First-principles data

Compound & Symmetry & Method & Remark & Result \\
\hline
AuTeI & #14 & HSE06 + spin-orbit coupling & - & equilibrium electron-hole pair density of the undoped crystal at 600 K 3.4e+15 cm^-3; equilibrium electron-hole pair density of the undoped crystal at 900 K 3e+17 cm^-3 \\
MoAl5 & P6322 & HSE06 + spin-orbit coupling & - & equilibrium electron-hole pair density of the undoped crystal at 300 K 2.7e+21 cm^-3; equilibrium electron-hole pair density of the undoped crystal at 600 K 2.8e+21 cm^-3; equilibrium electron-hole pair density of the undoped crystal at 900 K 2.8e+21 cm^-3 \\
LiInRh$_{4}$O$_{8}$ & #216 & r²SCAN + spin-orbit coupling & The undoped crystal's own electrons and holes change the coefficient by 10 μV/K or more up to 10¹⁸ per cm³ at 600 K and up to 10²⁰ at 900 K, and the second set's often at heavier doping and lower temperature too. Those values, of which some even have their sign reversed, hang on the gap, and on giving electrons and holes the same relaxation time. r2SCAN usually makes a gap too narrow. HSE06 gives these bands a gap of 2.36 eV & equilibrium electron-hole pair density of the undoped crystal at 600 K 5.6e+16 cm^-3; equilibrium electron-hole pair density of the undoped crystal at 900 K 2.3e+18 cm^-3 \\
SrZrN$_{2}$ & #166 & HSE06 + spin-orbit coupling & - & equilibrium electron-hole pair density of the undoped crystal at 600 K 7.7e+14 cm^-3; equilibrium electron-hole pair density of the undoped crystal at 900 K 6.6e+16 cm^-3 \\
AgGaTe$_{2}$ & #115 & r²SCAN + spin-orbit coupling & The undoped crystal's own electrons and holes change the coefficient by 10 μV/K or more up to 10¹⁹ per cm³ at 300 K, up to 10¹⁹ at 600 K and up to 10²⁰ at 900 K, and the second set's often at heavier doping and lower temperature too. Those values, of which some even have their sign reversed, hang on the gap, and on giving electrons and holes the same relaxation time. r2SCAN usually makes a gap too narrow. HSE06 gives these bands a gap of 0.31 eV & equilibrium electron-hole pair density of the undoped crystal at 300 K 8.5e+17 cm^-3; equilibrium electron-hole pair density of the undoped crystal at 600 K 6.9e+18 cm^-3; equilibrium electron-hole pair density of the undoped crystal at 900 K 2.1e+19 cm^-3 \\
LaZnPO & #129 & r²SCAN + spin-orbit coupling & The undoped crystal's own electrons and holes change the coefficient by 10 μV/K or more up to 10¹⁸ per cm³ at 900 K, and the second set's often at heavier doping and lower temperature too. Those values hang on the gap, and on giving electrons and holes the same relaxation time. r2SCAN usually makes a gap too narrow. HSE06 gives these bands a gap of 1.40 eV & equilibrium electron-hole pair density of the undoped crystal at 600 K 8e+15 cm^-3; equilibrium electron-hole pair density of the undoped crystal at 900 K 2.8e+17 cm^-3 \\
BaCuAs & #187 & HSE06 + spin-orbit coupling & - & equilibrium electron-hole pair density of the undoped crystal at 600 K 6.7e+17 cm^-3; equilibrium electron-hole pair density of the undoped crystal at 900 K 7.5e+18 cm^-3 \\
NbCoSn half-Heusler & - & r²SCAN + spin-orbit coupling & The undoped crystal's own electrons and holes change the coefficient by 10 μV/K or more up to 10¹⁹ per cm³ at 900 K, and the second set's often at heavier doping and lower temperature too. Those values hang on the gap, and on giving electrons and holes the same relaxation time. HSE06 gives these bands a gap of 1.41 eV & equilibrium electron-hole pair density of the undoped crystal at 600 K 9.6e+15 cm^-3; equilibrium electron-hole pair density of the undoped crystal at 900 K 8e+17 cm^-3 \\
Sb$_{4}$Te$_{3}$Se$_{3}$ & #8 & HSE06 + spin-orbit coupling & - & equilibrium electron-hole pair density of the undoped crystal at 300 K 3.3e+17 cm^-3; equilibrium electron-hole pair density of the undoped crystal at 600 K 1.9e+18 cm^-3; equilibrium electron-hole pair density of the undoped crystal at 900 K 6.8e+18 cm^-3 \\
CaPd$_{2}$F$_{6}$ & #15 & r²SCAN + spin-orbit coupling & The undoped crystal's own electrons and holes change the coefficient by 10 μV/K or more up to 10¹⁹ per cm³ at 900 K, and the second set's often at heavier doping and lower temperature too. Those values hang on the gap, and on giving electrons and holes the same relaxation time. r2SCAN usually makes a gap too narrow. HSE06 gives these bands a gap of 2.71 eV & equilibrium electron-hole pair density of the undoped crystal at 600 K 6.7e+16 cm^-3; equilibrium electron-hole pair density of the undoped crystal at 900 K 2.5e+18 cm^-3 \\
GeIrTe & #14 & r²SCAN + spin-orbit coupling & The undoped crystal's own electrons and holes change the coefficient by 10 μV/K or more up to 10¹⁸ per cm³ at 900 K, and the second set's often at heavier doping and lower temperature too. Those values hang on the gap, and on giving electrons and holes the same relaxation time. r2SCAN usually makes a gap too narrow. HSE06 gives these bands a gap of 1.32 eV & equilibrium electron-hole pair density of the undoped crystal at 600 K 9e+15 cm^-3; equilibrium electron-hole pair density of the undoped crystal at 900 K 5.6e+17 cm^-3 \\
Sr$_{4}$Bi$_{6}$O$_{19}$ & #197 & r²SCAN + spin-orbit coupling & The undoped crystal's own electrons and holes change the coefficient by 10 μV/K or more up to 10¹⁹ per cm³ at 600 K and up to 10²⁰ at 900 K, and the second set's often at heavier doping and lower temperature too. Those values, of which some even have their sign reversed, hang on the gap, and on giving electrons and holes the same relaxation time. r2SCAN usually makes a gap too narrow. HSE06 gives these bands a gap of 1.57 eV; The holes are so heavy that they may hop rather than move in bands, which the calculation assumes & equilibrium electron-hole pair density of the undoped crystal at 600 K 2.7e+17 cm^-3; equilibrium electron-hole pair density of the undoped crystal at 900 K 4.4e+18 cm^-3 \\